Compound & Symmetry & Method & Result \\
\hline
Ra2GdNbO6 & Fm-3m & DFT-HSE06 & computed smallest direct gap 4.43 eV; computed E$_{g}$ (with SOC) 4.35 eV \\
MgPSe$_{2}$Br & C2/m, monoclinic & DFT-r2SCAN & computed min. direct gap 0.918 eV \\